Formula; Symmetry; System; Theory; Defect formation energy ΔHD,q (q = 0, EF = EV) [eV]; Defect formation energy ΔHD,q (q = -1, EF = EV) [eV]
Ga4AsP3; P-43m; C on P's site, in the growth that favours it most; r²SCAN with HSE06 band edges; 2.21; 2.26
Ba3SrO4; Cmmm; N on O's site, site 4h at 0.26 0 0.5, in the growth that favours it most; r²SCAN with HSE06 band edges; 1.14; 3.21